Simulation summary

We ran r²SCAN on Au1 Cr1 Ti2 in P4/mmm and found that its bare Drude plasma energy is 4.56 eV, its lowest of the three principal unscreened plasma energies is 4.32 eV, its lowest plasmon energy is 13.73 eV, its α_s (opaque sample) is 43 %, its T_lum (film thickness 10 nm) is 19 % and its spectral width of the hyperbolic regime is 0.00 eV.
We ran r²SCAN on Ga3 La2 Pt4 Sn1 in P-4m2 and found that its bare Drude plasma energy is 4.37 eV, its lowest of the three principal unscreened plasma energies is 2.75 eV, its lowest plasmon energy is 13.18 eV, its −ε′/ε″ (633 nm) is 0.42, its α_s (opaque sample) is 38 % and its T_lum (film thickness 10 nm) is 33 %.
We ran r²SCAN on Fe3 Ge2 Y1 in P63/mmc and found that its bare Drude plasma energy is 3.82 eV, its lowest of the three principal unscreened plasma energies is 2.16 eV, its lowest plasmon energy is 16.38 eV, its −ε′/ε″ (633 nm) is 0.27, its α_s (opaque sample) is 43 % and its T_lum (film thickness 10 nm) is 31 %.
When In6 Ir4 Sr1 in I-42m is calculated with r²SCAN, the bare Drude plasma energy is 2.41 eV, the lowest of the three principal unscreened plasma energies is 2.33 eV, the lowest plasmon energy is 12.05 eV, the α_s (opaque sample) is 49 %, the T_lum (film thickness 10 nm) is 36 % and the spectral width of the hyperbolic regime is 0.00 eV.
We ran r²SCAN on Ge2 Ni2 Th1 in I4/mmm and found that its bare Drude plasma energy is 4.81 eV, its lowest of the three principal unscreened plasma energies is 4.24 eV, its lowest plasmon energy is 16.00 eV, its α_s (opaque sample) is 49 %, its T_lum (film thickness 10 nm) is 30 % and its spectral width of the hyperbolic regime is 0.00 eV.
We ran r²SCAN on Ge1 N2 Zr4 in Cmcm and found that its bare Drude plasma energy is 3.03 eV, its lowest of the three principal unscreened plasma energies is 2.36 eV, its lowest plasmon energy is 17.62 eV, its −ε′/ε″ (633 nm) is 0.05, its α_s (opaque sample) is 44 % and its T_lum (film thickness 10 nm) is 29 %.
We ran r²SCAN on N1 O1 Ti4 in I41md and found that its bare Drude plasma energy is 3.80 eV, its lowest of the three principal unscreened plasma energies is 3.02 eV, its lowest plasmon energy is 7.47 eV, its α_s (opaque sample) is 45 %, its T_lum (film thickness 10 nm) is 23 % and its spectral width of the hyperbolic regime is 0.00 eV.
When Cu1 Fe3 Ti4 in P4/mmm is calculated with r²SCAN, the bare Drude plasma energy is 4.37 eV, the lowest of the three principal unscreened plasma energies is 3.84 eV, the lowest plasmon energy is 15.40 eV, the α_s (opaque sample) is 44 %, the T_lum (film thickness 10 nm) is 22 % and the spectral width of the hyperbolic regime is 0.00 eV.
We ran r²SCAN on La4CNCl2 in P2/m and found that its bare Drude plasma energy is 3.08 eV, its lowest of the three principal unscreened plasma energies is 1.03 eV, its lowest plasmon energy is 10.91 eV, its −ε′/ε″ (633 nm) is 0.15, its α_s (opaque sample) is 56 % and its T_lum (film thickness 10 nm) is 70 %.
We ran r²SCAN on Ir1 Pd1 Ta2 in P4/mmm and found that its bare Drude plasma energy is 6.34 eV, its lowest of the three principal unscreened plasma energies is 5.43 eV, its lowest plasmon energy is 14.65 eV, its −ε′/ε″ (633 nm) is 0.11, its α_s (opaque sample) is 38 % and its T_lum (film thickness 10 nm) is 19 %.
We ran r²SCAN on Al1 C1 Nb1 Ti1 in P63mc and found that its bare Drude plasma energy is 3.51 eV, its lowest of the three principal unscreened plasma energies is 3.40 eV, its lowest plasmon energy is 18.41 eV, its α_s (opaque sample) is 49 %, its T_lum (film thickness 10 nm) is 30 % and its spectral width of the hyperbolic regime is 0.00 eV.
We ran r²SCAN on Cu7 Sc3 Zn2 in R-3m and found that its bare Drude plasma energy is 4.41 eV, its lowest of the three principal unscreened plasma energies is 4.33 eV, its lowest plasmon energy is 12.18 eV, its −ε′/ε″ (633 nm) is 0.78, its α_s (opaque sample) is 33 % and its T_lum (film thickness 10 nm) is 38 %.
We ran r²SCAN on Li2As in P-62c and found that its bare Drude plasma energy is 3.08 eV, its lowest of the three principal unscreened plasma energies is 0.43 eV, its lowest plasmon energy is 15.01 eV, its interband absorption edge is 0.73 eV and its α_s (opaque sample) is 68 %.
When Al1 Rh1 Sc1 in Imma is calculated with r²SCAN, the bare Drude plasma energy is 4.51 eV, the lowest of the three principal unscreened plasma energies is 3.44 eV, the lowest plasmon energy is 16.22 eV, the −ε′/ε″ (633 nm) is 0.17, the α_s (opaque sample) is 40 % and the T_lum (film thickness 10 nm) is 29 %.
We ran r²SCAN on Co1 Ir2 Mn1 Ta2 Zn2 in P-4m2 and found that its bare Drude plasma energy is 2.82 eV, its lowest plasmon energy is 16.15 eV, its α_s (opaque sample) is 49 %, its T_lum (film thickness 10 nm) is 22 %, its spectral width of the hyperbolic regime is 0.00 eV and its average imaginary part of the interband relative permittivity (800–2500 nm) is 27.
We ran r2SCAN+rVV10 on tin ditelluride in I4/mmm and found that its bare Drude plasma energy is 4.59 eV, its lowest of the three principal unscreened plasma energies is 0.68 eV, its lowest plasmon energy is 15.25 eV, its −ε′/ε″ (633 nm) is 0.04, its α_s (opaque sample) is 41 % and its T_lum (film thickness 10 nm) is 19 %.
We ran r²SCAN on Al3 Cu1 Rh4 in R-3m and found that its bare Drude plasma energy is 5.01 eV, its lowest of the three principal unscreened plasma energies is 4.56 eV, its lowest plasmon energy is 20.02 eV, its −ε′/ε″ (633 nm) is 0.14, its α_s (opaque sample) is 43 % and its T_lum (film thickness 10 nm) is 29 %.
We ran r²SCAN on Al2 Ga1 Ge1 in R3m and found that its bare Drude plasma energy is 6.73 eV, its lowest of the three principal unscreened plasma energies is 6.38 eV, its lowest plasmon energy is 15.07 eV, its −ε′/ε″ (633 nm) is 0.41, its α_s (opaque sample) is 31 % and its T_lum (film thickness 10 nm) is 12 %.
When Hf1 Mg5 in P4/mmm is calculated with r²SCAN, the bare Drude plasma energy is 5.00 eV, the lowest of the three principal unscreened plasma energies is 3.91 eV, the lowest plasmon energy is 12.18 eV, the −ε′/ε″ (633 nm) is 1.1, the α_s (opaque sample) is 23 % and the T_lum (film thickness 10 nm) is 16 %.
We ran r²SCAN on La1 Mg1 Pt1 in P-62m and found that its bare Drude plasma energy is 3.30 eV, its lowest of the three principal unscreened plasma energies is 2.88 eV, its −ε′/ε″ (633 nm) is 0.46, its α_s (opaque sample) is 39 %, its T_lum (film thickness 10 nm) is 34 % and its average imaginary part of the interband relative permittivity (800–2500 nm) is 38.
We ran r²SCAN on La4CoIn in C2/m and found that its bare Drude plasma energy is 1.87 eV, its lowest of the three principal unscreened plasma energies is 1.69 eV, its lowest plasmon energy is 10.66 eV, its −ε′/ε″ (633 nm) is 0.17, its α_s (opaque sample) is 39 % and its T_lum (film thickness 10 nm) is 22 %.
We ran r²SCAN on AgGa4 in Imma and found that its bare Drude plasma energy is 8.20 eV, its lowest of the three principal unscreened plasma energies is 7.49 eV, its lowest plasmon energy is 12.76 eV, its −ε′/ε″ (633 nm) is 1.5, its α_s (opaque sample) is 15 % and its T_lum (film thickness 10 nm) is 11 %.
When nickel diphosphide in Pnnm is calculated with r²SCAN, the bare Drude plasma energy is 2.63 eV, the lowest of the three principal unscreened plasma energies is 2.41 eV, the lowest plasmon energy is 22.07 eV, the α_s (opaque sample) is 47 %, the T_lum (film thickness 10 nm) is 15 % and the spectral width of the hyperbolic regime is 0.00 eV.
When Cu10 Mg1 Sr1 in Pmmm is calculated with r²SCAN, the bare Drude plasma energy is 5.52 eV, the lowest of the three principal unscreened plasma energies is 4.80 eV, the lowest plasmon energy is 7.77 eV, the −ε′/ε″ (633 nm) is 1.1, the α_s (opaque sample) is 27 % and the T_lum (film thickness 10 nm) is 36 %.
We ran r²SCAN on Hf5 N6 Ta1 in C2/m and found that its bare Drude plasma energy is 6.99 eV, its lowest of the three principal unscreened plasma energies is 6.78 eV, its lowest plasmon energy is 3.85 eV, its photon-energy span of the clear window above the plasmon is 0.00 eV, its −ε′/ε″ (633 nm) is 3.9 and its α_s (opaque sample) is 13 %.
We ran r²SCAN on As3 Nb4 in Cmcm and found that its bare Drude plasma energy is 2.44 eV, its lowest of the three principal unscreened plasma energies is 2.33 eV, its lowest plasmon energy is 21.35 eV, its α_s (opaque sample) is 43 %, its T_lum (film thickness 10 nm) is 23 % and its spectral width of the hyperbolic regime is 0.00 eV.
When Rh5 Sc1 Zn4 in P4/mmm is calculated with r²SCAN, the bare Drude plasma energy is 5.74 eV, the lowest of the three principal unscreened plasma energies is 5.03 eV, the lowest plasmon energy is 12.67 eV, the −ε′/ε″ (633 nm) is 0.12, the α_s (opaque sample) is 39 % and the T_lum (film thickness 10 nm) is 30 %.
When Sc6AuGa5 in Cmmm is calculated with r²SCAN, the bare Drude plasma energy is 2.87 eV, the lowest of the three principal unscreened plasma energies is 2.50 eV, the lowest plasmon energy is 13.96 eV, the α_s (opaque sample) is 44 %, the T_lum (film thickness 10 nm) is 22 % and the spectral width of the hyperbolic regime is 0.00 eV.
We ran r2SCAN+rVV10 on CaZrBi2 in R-3m and found that its bare Drude plasma energy is 2.58 eV, its lowest of the three principal unscreened plasma energies is 2.11 eV, its lowest plasmon energy is 14.72 eV, its α_s (opaque sample) is 56 %, its T_lum (film thickness 10 nm) is 43 % and its spectral width of the hyperbolic regime is 0.00 eV.
We ran r²SCAN on Ac2Ag2In in Cmmm and found that its bare Drude plasma energy is 3.63 eV, its lowest of the three principal unscreened plasma energies is 3.18 eV, its lowest plasmon energy is 11.04 eV, its −ε′/ε″ (633 nm) is 0.18, its α_s (opaque sample) is 38 % and its T_lum (film thickness 10 nm) is 27 %.
We ran r²SCAN on Cu1 La2 O6 Zn1 in R-3 and found that its bare Drude plasma energy is 1.99 eV, its lowest of the three principal unscreened plasma energies is 1.89 eV, its lowest plasmon energy is 10.01 eV, its −ε′/ε″ (633 nm) is 0.10, its α_s (opaque sample) is 64 % and its T_lum (film thickness 10 nm) is 59 %.
When Co1 In1 Y2 in P4/mmm is calculated with r²SCAN, the bare Drude plasma energy is 3.91 eV, the lowest of the three principal unscreened plasma energies is 2.96 eV, the lowest plasmon energy is 12.53 eV, the α_s (opaque sample) is 49 %, the T_lum (film thickness 10 nm) is 25 % and the spectral width of the hyperbolic regime is 0.00 eV.